| formula | space group | system | method | remark | result |
|---|---|---|---|---|---|
| HfBr2Cl6 | C2/c | - | r²SCAN+rVV10 | - | mean electron effective mass 7.90 m_e |
| Si(CN2)2 | Pn-3m | boron-on-silicon substitution (B_Si) | hybrid DFT (HSE06) | further charges may be stable; The perfect crystal gains by a distortion that a defect or a carrier set off in another calculation, so it is probably unstable at 0 K, and these numbers are for the undistorted form | zero phonon line (electron capture at charge 0) 4.82 eV; relaxation energy (electron capture at charge 0) 0.55 eV; mean phonon energy (electron capture at charge 0) 160 meV; lower bound on the Huang Rhys factor (electron capture at charge 0) 3.5; classical barrier to nonradiative capture (electron capture at charge 0) 8.19 eV; emission peak if radiative (electron capture at charge 0) 4.26 eV |